Computed values

Task: estimate the r²SCAN+U+rVV10 result for the sodium manganese bromide Na₃MnBr₆ (space group No. 15).
Answer: mean local plus induced spin moment per Mn atom 4 Bohr magnetons

Task: estimate the r²SCAN result for half-Heusler GdPtSb.
Answer: mean local plus induced spin moment per Gd atom 7 Bohr magnetons

Task: estimate the r²SCAN+rVV10 result for the manganese hafnium selenide Mn₂HfSe₆ (space group No. 12).
Answer: mean local plus induced spin moment per Mn atom 3 Bohr magnetons

Task: estimate the r²SCAN+U+rVV10 result for the cadmium manganese bromide Cd₂MnBr₆ (space group No. 162).
Answer: mean local plus induced spin moment per Mn atom 5 Bohr magnetons